DFT results

Al2 As1 Ga1 Sb2 in P3m1, trigonal was studied in PET-OMAD-S (machine-learned potential), where its unit cell volume (Z = 1) equals 160.6 Å³. O4 Sn3 Zn1 in I4mm, tetragonal was studied in PBE+D3(BJ), where its conventional cell volume equals 273.3 Å³ and its number of formula units Z equals 2. PbSiN2 in P3m1 was studied in PBE+D3(BJ), where its unit-cell volume (4 atoms) equals 60.17 Å³. As1 Cd1 Sb1 Sn1 in Cm, monoclinic was studied in PET-OMAD-S (machine-learned potential), where its conventional cell volume (8 atoms) equals 247.6 Å³. S4 Si1 Sn2 in P2₁/c, monoclinic was studied in r2SCAN+rVV10, where its unit-cell volume equals 696.6 Å³, its number of atoms in the cell equals 28 and its volume per atom equals 24.88 Å³. Within PBEsol, Co1 Ge4 Pd1 Pt2 in Pm, monoclinic is found to have a unit cell volume (Z = 1) of 121.4 Å³. Within r2SCAN, ordered MnSe₀.₅S₀.₅ in P4mm, tetragonal is found to have a unit-cell volume (4 atoms) of 91.44 Å³ and a volume per atom of 22.86 Å³. Within MS1, Ir3 Ru3 W2 in P3̄m1, trigonal is found to have a cell volume V of 224.3 Å³ and a number of formula units Z of 2.